DFT results

Ba2PtIrSb2 [#187] by r²SCAN -> bulk modulus 68 GPa
Ba3MnSn2O9 [P-3m1] by r2SCAN+U -> bulk modulus 160 GPa
CdSnP2 chalcopyrite by r2SCAN+rVV10 -> bulk modulus 68 GPa
La2Ir4SnSi3 [P-4m2] by r²SCAN -> bulk modulus 169 GPa